Simulation summary

1. RuOBr2 (Immm): r2SCAN+rVV10 electron mass within layers 0.36 m_e, electron density of states mass 4.7 m_e, effective density of conduction states at 300 K 2.5e+20 per cm³, distance to the next conduction band of its spin 0.00 eV, hole mass 0.89 m_e, hole mass within layers 0.69 m_e
2. AsP3 (Cm): r2SCAN+rVV10 electron mass within layers 0.22 m_e, electron density of states mass 0.94 m_e, effective density of conduction states at 300 K 2.3e+19 per cm³, distance to the next conduction band 1.20 eV, hole mass 0.51 m_e, hole mass within layers 2.9 m_e